Calculated properties

[HSE06] Na2CdTiO4 in I-4, (100) surface, 5.1 Å film: specific surface energy = 0.7 J/m²
[r2SCAN] Mn3B in Cmcm, (021) surface, ending in Mn over MnB: specific surface energy = 2.3 J/m²
[r2SCAN] monoclinic TaRuSr2O6 in P21/c, No. 14, (001) surface plane (remark: may be polar): specific surface energy = 1.4 J/m²
[MACE-MPA-0 (machine-learned potential)] rhombohedral NiCoTaSi3 in R3m, No. 160, (11-20) surface plane, 7.7 Å thin film: specific surface energy = 1.8 J/m²
[r2SCAN] tetragonal OsTi10Sb5 in I422, No. 97, (110) surface plane: specific surface energy = 1.4 J/m²
[r2SCAN] tetragonal Al2GeS in I-42d, No. 122, (110) surface plane: specific surface energy = 0.8 J/m²
[r2SCAN] Co4Pd3 in I4/mmm, (001) surface: specific surface energy = 1.6 J/m²
[r2SCAN+rVV10] AgMg2InSe4 in Cm, (201) surface: specific surface energy = 0.6 J/m²
[r2SCAN] Rh3Sn4 in C2/m, (100) surface, 6.3 Å film: specific surface energy = 1.5 J/m²
[r2SCAN] rhombohedral Ga2NiBa in R-3m, No. 166, (10-10) surface plane, 7.2 Å thin film: specific surface energy = 1.0 J/m²
[r2SCAN] monoclinic AlZnP2N5 in Cm, No. 8, (011) surface plane (remark: may be polar): specific surface energy = 1.7 J/m²
[r2SCAN] rhombohedral CoAgS2 in R-3m, No. 166, (01-15) surface plane, half a layer of Ag termination above S: specific surface energy = 0.8 J/m²
[PBEsol] ε-TiO, (11-20) surface plane: specific surface energy = 1.8 J/m²
[PBEsol] Fe2Rh3Cu in P-3m1, (10-10) surface, 10.8 Å film (remark: doubtful: the cell's symmetry or starting geometry may have kept it from a lower structure): specific surface energy = 2.6 J/m²
[r2SCAN] cubic IrMoTi2 in Fm-3m, No. 225, (211) surface plane: specific surface energy = 2.9 J/m²
[r2SCAN+rVV10] BaIBr in Pnma, (011) surface: specific surface energy = 0.4 J/m²
[r2SCAN] chalcopyrite InLiTe2, (101) surface plane: specific surface energy = 0.4 J/m²
[r2SCAN] tetragonal Ba4PBiO in I4mm, No. 107, (100) surface plane, 10.2 Å thin film: specific surface energy = 0.5 J/m²
[r2SCAN] hexagonal Li2O2 in P63/mmc, (0001) surface: specific surface energy = 1.0 J/m²
[r2SCAN] trigonal PtB in P-3m1, No. 164, (11-20) surface plane, 7.7 Å thin film: specific surface energy = 1.9 J/m²
[r2SCAN] MoPt2 in Immm, (001) surface, 4.1 Å film: specific surface energy = 2.6 J/m²
[r2SCAN+rVV10] tetragonal GeTe2 in I-42d, No. 122, (100) surface plane, half a layer of Ge termination above 2 Te: specific surface energy = 0.4 J/m²
[r2SCAN] monoclinic MnMgBi2O6 in P21/c, No. 14, (11-1) surface plane: specific surface energy = 0.9 J/m²
[r2SCAN+rVV10] ScBrCl in P63mc, (11-20) surface: specific surface energy = 0.6 J/m²
[r2SCAN] ZrNi2B2C in I4/mmm, (001) surface, no spin: specific surface energy = 1.9 J/m²
[r2SCAN] monoclinic CeSrI4 in C2/c, No. 15, (010) surface plane, 2 I termination above Sr: specific surface energy = 0.1 J/m²
[r2SCAN] monoclinic Gd2Ge2O7 in C2/m, No. 12, (110) surface plane, 2 O termination above Gd: specific surface energy = 1.0 J/m²
[r2SCAN] orthorhombic AlCdNaF6 in Pnma, No. 62, (010) surface plane: specific surface energy = 0.6 J/m²
[r2SCAN] cubic TlAs in F-43m, No. 216, (210) surface plane: specific surface energy = 0.4 J/m²
[HSE03] tetragonal CuWTa2 in P4/mmm, No. 123, (110) surface plane, 9.2 Å thin film (remark: doubtful: it includes the strain energy of another functional's geometry): specific surface energy = 2.6 J/m²
[r2SCAN] Ca3Ru2O7 in P2/c, (100) surface, ending in O over Ca: specific surface energy = 0.8 J/m²
[r2SCAN+rVV10] PrRhTe in F-43m, (210) surface: specific surface energy = 1.2 J/m²